Calculated properties

Within PBEsol on HSE06 bands, negative charge carriers (e⁻) in chalcopyrite CuAlS₂ [I-42d, tetragonal] is found to have a drift mobility at 300 K (a) of 400 cm²/(V s) and a drift mobility at 300 K (c) of 270 cm²/(V s). Within PBEsol on HSE06 bands, holes in orthorhombic GeS [Pnma] is found to have a drift mobility at 300 K of 16 cm²/(V s), a weighted mobility at 300 K of 20 cm²/(V s), a diffusion coefficient at 300 K of 0.41 cm²/s, a momentum relaxation time at 300 K of 8.8 fs, an acoustic branches share of resistance to nearest 5 percent of 40 and a conductivity mass at 300 K of 0.99 m_e.